DFT results

[PBEsol] 3R-AgGaO2: volume of the conventional unit cell (hexagonal axes, 12 atoms) = 142.9 Å³
[PET-OMat-S (machine-learned potential)] Ru3Cu3Al2 (R-3m): volume of the unit cell (hexagonal axes, Z = 3) = 314.9 Å³, volume per atom = 13.12 Å³
[PET-OMAD-S (machine-learned potential)] Sc2InN3 (Immm): unit cell volume = 139.4 Å³, number of formula units Z = 2, volume per atom = 11.61 Å³
[r2SCAN] Ba6Sn2NH (Fm-3m): unit cell volume = 1366 Å³, number of atoms in the cell = 40, volume per atom = 34.14 Å³
[HSE12s] LaLu2In (P4/mmm): cell volume V = 122.2 Å³, number of formula units Z = 1
[r²SCAN+SOC] Sr2Lu2Cu2Se3S3 (Cm): conventional cell volume = 537.8 Å³, number of formula units Z = 2
[HSE12s+SOC] AuAgO2 (Pmna): cell volume V = 117.3 Å³, number of atoms in the cell = 8
[HSE06] ScPt5Sb (P4/mmm): volume of the conventional unit cell (7 atoms) = 120.1 Å³
[vdW-DF2] Nb3Hg (Pm-3n): volume of the unit cell (8 atoms) = 158.7 Å³
[r²SCAN+D4] Zr3Te4I4 (P3m1): volume of the unit cell = 393.6 Å³, number of formula units Z = 1
[r2SCAN] SnSi7Ge2 (Cm): unit cell volume = 437.7 Å³, number of formula units Z = 2
[r2SCAN] VIr5Al4 (P4/mmm): cell volume = 135.1 Å³, number of atoms in the cell = 10
[PBEsol] In3GaSeS3 (Pm) (remark: doubtful: it relaxed to a cell whose proportions differ from the given one's by over 8%): unit cell volume = 182.9 Å³, number of formula units Z = 1
[r2SCAN] Cd2WNbN4 (P-6m2): cell volume V (8 atoms) = 93.50 Å³, volume per atom = 11.69 Å³
[vdW-DF2] Ag3SI (R32): conventional cell volume (hexagonal axes) = 409.7 Å³, number of atoms in the cell = 15
[PET-OMat-S+D3(BJ) (machine-learned potential)] WMoS3Te (P3m1): volume of the conventional unit cell (6 atoms) = 114.0 Å³